Simulation summary

r²SCAN+rVV10 run on Na₄Ag₃Cl₇ (I4/mmm) finished: unit-cell volume = 592.5 Å³, number of atoms in the cell = 28, volume per atom = 21.16 Å³
hybrid DFT (HSE06) run on BaSeI (C2/m) finished: unit-cell volume (Z = 4) = 481.7 Å³, volume per atom = 40.14 Å³
DFT-PBE run on simple cubic antimony finished: unit-cell volume = 29.86 Å³, number of atoms in the cell = 1, volume per atom = 29.86 Å³
DFT (r2SCAN) run on Sc₃Pt₂AuSnSb₂ (P3m1) finished: unit-cell volume = 195.7 Å³, number of formula units Z = 1, volume per atom = 21.74 Å³
MACE-MPA-0 (machine-learned potential) run on MgZn₇O₈ (P3m1) finished: unit-cell volume = 198.0 Å³, number of formula units Z = 1, volume per atom = 12.38 Å³
rMS-RPBEl run on magnesium metaphosphate (MgP₂O₆) (C2/m) finished: unit-cell volume = 214.2 Å³, number of atoms in the cell = 18
DFT (r2SCAN) run on RaCuTe₂O₇ (Ama2) finished: unit-cell volume = 639.3 Å³, number of atoms in the cell = 44, volume per atom = 14.53 Å³
DFT (r2SCAN) run on SrAgAl₃ (I4mm) finished: unit-cell volume = 217.9 Å³, number of formula units Z = 2
r²SCAN+SOC run on Ge₃As₄ (Fd3̄m) finished: unit-cell volume (56 atoms) = 1246 Å³
DFT-PBEsol run on Y₃Rh₂LiIn₃ (P6̄2m) finished: unit-cell volume (Z = 1) = 185.3 Å³, volume per atom = 20.59 Å³
PET-MAD-S 1.6 (machine-learned potential) run on Ba₂Mg₂Au₂SiGe₃ (C2) finished: unit-cell volume = 457.1 Å³, number of formula units Z = 2
DFT (r2SCAN) run on Ba₃SrC₈ (C2) finished: unit-cell volume = 537.5 Å³, number of atoms in the cell = 24, volume per atom = 22.40 Å³